Computed values

| Compound | Symmetry | Case | Method | Remark | Result |
|---|---|---|---|---|---|
| ordered Ba3.5Ca0.5IrO6 | R32 | - | r²SCAN | - | net magnetic moment μ 0.09 μB/atom |
| Cu3LaS3 | P-31m | 300 K | r²SCAN | - | ω at 50% κph accumulation 42 cm^-1; ω at 90% κph accumulation 78 cm^-1 |
| CdScTe3Tl | P21/m | - | r2SCAN+rVV10 | - | minimum Cd–Te interatomic distance 2.77 Å; minimum Sc–Te interatomic distance 2.88 Å; minimum Tl–Te interatomic distance 3.37 Å |
| Ge2Sb2Te5(0001) [P-3m1] on top of GaP(110) [F-43m] | - | - | r2SCAN+rVV10 | - | W_sep 0.319 J/m²; shortest film–substrate distance 3.03 Å; interface dipole potential -0.402 eV |
| Au6Bi2Si | Fm-3m | - | r²SCAN | elastically unstable | elastic stiffness constant C11 143 GPa; elastic stiffness constant C12 94.9 GPa; elastic stiffness constant C44 -11.4 GPa |
| TiVSi | P4/nmm | -2% uniaxial strain along [100] | N12 | - | near-Fermi-level density of states (DOS, window half-width ≈ 0.2 eV) 0.547 states/eV per atom; E(ε) − E(0) 0.093 meV/atom; longitudinal stress in uniaxial tension (+) or compression (−) -0.049 GPa |
| AgCu2TiS4 | I-42m | - | r²SCAN | - | reflectivity at 450 nm 39 %; reflectivity at 550 nm 31 %; reflectivity at 633 nm 33 %; reflectivity at 650 nm 33 % |
| Ag2F4Zn | I-4 | - | GGA-PBEsol | doubtful | mean electronic dielectric constant ε∞ 2.511; directionally averaged long-wavelength refractive index 1.585 |